NaAgC2 (space group P4/mmm, No. 123) | DFT (r2SCAN) | r2SCAN gap without the coupling: 1.20 eV